* Al3GaS6 (Cm): LDA mh* (harmonic average over directions) 0.770 m_e
* ordered Li₃Sb₀.₅As₀.₅ (P4/nmm, #129), superlattice with 2/2 periodicity: r²SCAN mh* (harmonic average over directions) 0.338 m_e
* open-framework Si (Si24), uniaxial strain ∥ [001]: +0.8%: r²SCAN mh* (harmonic average over directions) 0.296 m_e, energy difference ΔE with respect to the unstrained lattice 0.597 meV per atom, stress along the uniaxial loading direction (positive for tension) 1.106 GPa; vs expt.: unstrained Si (Fd-3m): hole mass 0.49 m_e (300 K)
* Ba₃Sb₂P (P-62m, #189): TM mh* (harmonic average over directions) 0.601 m_e
* CdAgNaS₂ (P3m1, #156): r²SCAN (remark: doubtful) mh* (harmonic average over directions) 0.314 m_e
* TlInF₆ (R-3, #148): PBEsol (remark: doubtful: two programs disagree under PBEsol) mh* (harmonic average over directions) 1.805 m_e
* C₁₈H₁₄O₂S₂ (P-1, #2), at p = 4 GPa: SCC-DFTB+LJ (tight binding) (remark: doubtful) mh* (harmonic average over directions) 2.637 m_e
* Nb₄NaK₃O₁₂ (Im-3m, #229), (111)-plane biaxial strain: -3.6%: GLLB-SC (remark: doubtful) mh* (harmonic average over directions) 1.489 m_e
* SiI₃At (Pmn2₁, #31), at p = 2 GPa: rev-vdW-DF2 mh* (harmonic average over directions) 0.742 m_e
* HfMnIrGe (F-43m), on the lattice of TiMnIrGe: PBEsol mh* (harmonic average over directions) 0.229 m_e, shear modulus (VRH average) 120.7 GPa, Young's modulus (Voigt–Reuss–Hill average) 323.6 GPa, C11 505.0 GPa, C12 255.5 GPa
* In₃YGe₄O₁₄ (R-3m, #166): LAK mh* (harmonic average over directions) 1.532 m_e
* C₁₂H₁₄N₄O₆Cd (P-1, #2): HSE06+D3(BJ) (remark: doubtful) mh* (harmonic average over directions) 2.976 m_e